Computed values

[hybrid DFT (HSE06)] Sc-Pt-Sn compound Sc5Pt4Sn in P4/mmm, #123, (101)-oriented surface, film thickness 12.8 Å: workfunction = 3.8 eV